Within r²SCAN, TiNb$_2$Bi [Cmcm] is found to have an electrons per atom (filled shells, Bi 6p) of 3.7 and a band centre from the Fermi level (filled shells, Bi 6p) of -3.55 eV.
Interstitial O in Sr2SnO4 [Cmce] was studied in r²SCAN with HSE06 band edges (remark: further charges may be stable), where its transition level above valence band (+1/0) equals 1.02 eV, its transition level below conduction band (+1/0) equals 3.59 eV, its transition level above valence band (0/-2) equals 2.91 eV and its transition level below conduction band (0/-2) equals 1.70 eV.
Within r²SCAN, YPdAgSi2 [I-4m2] is found to have a states at the Fermi level per eV per atom of its element (Y 4d) of 0.47, a states at the Fermi level per eV per atom of its element (Pd 4d) of 0.21, a states at the Fermi level per eV per atom of its element (Ag 4d) of 0.075 and a states at the Fermi level per eV per atom of its element (Si 3p) of 0.26.
Within r²SCAN+rVV10, Y3ScSb2 [Immm] is found to have a volume of 27 Å³ per atom.
Within r²SCAN, Cu$_3$SiO$_4$ [I$\bar{4}$2m] (remark: has imaginary modes; may be too low, without LO-TO splitting) is found to have a highest phonon frequency of 869 cm-1.
TaAg$_2$Al$_5$ [I4/mmm] was studied in r²SCAN, where its density of states within about 0.2 eV of the Fermi level equals 0.301 states/eV per atom, its shear modulus (Hill average) equals 58.14 GPa, its Young's modulus (Hill average) equals 146.9 GPa, its elastic constant C11 equals 189.4 GPa, its elastic constant C12 equals 99.01 GPa and its elastic constant C13 equals 67.67 GPa.
Within r²SCAN, BiInS2 [R-3m] is found to have a volume of 26 Å³ per atom.
Within r²SCAN+rVV10, a-As$_{26}$Te$_{50}$Se$_{24}$ (remark: a learned potential made the glass; this method failed its lab check; its conductivities tend to be low) is found to have a Allen-Feldman thermal conductivity (100 K) of 0.124 W/(m K), a Allen-Feldman thermal conductivity (150 K) of 0.128 W/(m K), a Allen-Feldman thermal conductivity (200 K) of 0.130 W/(m K), a Allen-Feldman thermal conductivity (250 K) of 0.131 W/(m K), a Allen-Feldman thermal conductivity (400 K) of 0.132 W/(m K) and a Allen-Feldman thermal conductivity (500 K) of 0.132 W/(m K).
A neutral Pt monovacancy (next to 4 Mg and 8 Pt) in MgPt$_6$Bi [P4/mmm] (32-atom cell) was studied in HISS, where its density of states within about 0.4 eV of the Fermi level equals 0.344 states/eV per atom.
A Ca monovacancy in Ca$_4$P$_6$O$_{19}$ [P$\bar{1}$] (site 2i at 0.19 0.01 0.63) was studied in r²SCAN with HSE06 band edges (remark: further charges may be stable), where its unpaired electrons (charge 0) equals 0.00, its unpaired electrons (charge -1) equals 1 and its unpaired electrons (charge -2) equals 0.00.
Within r²SCAN+U, SrFe2O5 [Pm] (remark: the magnetic order is undecided) is found to have a largest atomic moment of 3.42 μB, a magnetisation of 0.06 T, a size of the spin polarisation at Fermi level of 66 % and a lead of parallel spins over the best other order of -85 meV per magnetic atom.
PrYbS$_3$ [Cmcm] (at 300 K) was studied in r²SCAN, where its frequency below which heat is carried (50%) equals 49 cm-1 and its frequency below which heat is carried (90%) equals 123 cm-1.
Hf$_6$Ga$_2$C [P4/mmm] was studied in vdW-DF-cx, where its density of states within about 0.2 eV of the Fermi level equals 0.754 states/eV per atom.
Within HSE06, a Li atom occupying a Zn lattice site in MgCd$_2$ZnSe$_4$ [I$\bar{4}$] is found to have a transition level above valence band (+1/-1) of 0.32 eV and a transition level below conduction band (+1/-1) of 1.91 eV.
Within r²SCAN+rVV10, the Ag$_2$PdP$_2$O$_7$(110) surface [C2/c] is found to have a surface ionization energy of 7.4 eV.
Within r²SCAN, Ni$_2$AuGa$_2$ [P4/mbm] is found to have an electrons per atom (filled shells, Ga 4p) of 2.5 and a band centre from the Fermi level (filled shells, Ga 4p) of -4.33 eV.
Within r²SCAN, UCo$_4$B [P6/mmm] is found to have an energy of formation of -0.2 eV per atom.
Hf2CBi [R-3m] was studied in r²SCAN, where its bulk modulus equals 131 GPa.
Within r²SCAN, Ce8MnS17 [C2/m] is found to have a field gradient Vzz (Mn) of 0.87 ×10²¹ V/m², a field gradient's asymmetry (Mn) of 0.32, a quadrupole coupling size (Mn) of 6.91 MHz and a highest NQR line (Mn) of 2.03 MHz.
Within r²SCAN, the antiperovskite Sc$_3$InC(111) surface [Pm$\bar{3}$m] (outermost layer half a plane of C, subsurface Sc$_3$In) is found to have an outer atoms move out from slab middle (C) of -0.33 Å.
Mn$_2$VTe$_4$ [C2/m] was studied in r²SCAN, where its elastic constant (C46) equals 0.2 GPa.
a-Si$_{40}$Te$_8$Se$_{52}$ was studied in r²SCAN+rVV10 (remark: a learned potential made the glass; its conductivities tend to be high), where its Cahill-Pohl minimum thermal conductivity at 300 K equals 0.30 W/(m K), its Cahill-Pohl minimum thermal conductivity at high temperature equals 0.30 W/(m K), its longitudinal speed of sound equals 2.55 km/s and its transverse speed of sound equals 1.41 km/s.
Within r²SCAN, PdCu$_9$Au$_2$ [P4/mmm] is found to have a field gradient Vzz (Pd) of 0.11 ×10²¹ V/m², a field gradient's asymmetry (Pd) of 0.00, a quadrupole coupling size (Pd) of 1.72 MHz and a highest NQR line (Pd) of 0.516 MHz.
Within PBEsol, NbNiSi [I4/mmm] is found to have a resistivity times mean free path, ρλ (in the basal plane) of 18.28 10⁻¹⁶ Ω m², a resistivity times mean free path, ρλ (along c) of 10.98 10⁻¹⁶ Ω m², a Poisson's ratio (Hill average) of 0.261, a longitudinal speed of sound in a polycrystal of 7.171 km/s, a transverse speed of sound in a polycrystal of 4.077 km/s and an elastic Debye temperature of 569.4 K.
Within MACE-MPA-0+D3(BJ) (machine-learned potential), LiAgTaNbO$_6$ [R3] is found to have a shear modulus (Hill average) of 59.98 GPa, a Young's modulus (Hill average) of 156.0 GPa, an elastic constant C11 of 224.7 GPa, an elastic constant C12 of 93.03 GPa, an elastic constant C13 of 84.88 GPa and an elastic constant C33 of 200.7 GPa.
GdMoO$_4$Br [P$\bar{1}$] was studied in r²SCAN, where its electron density of states mass equals 1.3 m_e, its effective density of conduction states at 300 K equals 3.8e+19 per cm³, its distance to the next conduction band of its spin equals 0.19 eV, its distance to the conduction bottom of the other spin equals 0.03 eV, its hole mass equals 1.2 m_e and its hole density of states mass equals 4.1 m_e.
Within PBEsol, SnSi$_9$ [Imm2] is found to have a bulk modulus of 86 GPa.
Hf$_2$Pt$_9$Sn [P4/mmm] was studied in r²SCAN, where its reflectance (450 nm) equals 59 %, its reflectance (550 nm) equals 59 %, its reflectance (633 nm) equals 55 % and its reflectance (650 nm) equals 55 %.
Ag$_2$Ir$_5$ [I4/mmm] was studied in r²SCAN+rVV10, where its energy of formation equals 0.1 eV per atom.
FeAl$_5$Cd [Ama2] was studied in r²SCAN, where its volume equals 16 Å³ per atom.
Within SOGGA, the V$_3$Al(110) surface [P4/mmm] (6.5 Å film) is found to have a density of states within about 0.2 eV of the Fermi level of 1.218 states/eV per atom.
Within r²SCAN, Ca2GeO4 [P-3m1] is found to have an energy of formation of -2.7 eV per atom.